PET-OMat-S (machine-learned potential) run on Cu6GaSn (P-6m2) finished: volume of the conventional unit cell (8 atoms) = 108.2 Å³